Task: estimate the HSE06 hybrid DFT result for Zr2ScMg [Pmm2].
Answer: theoretical VBM–CBM gap 0.00 eV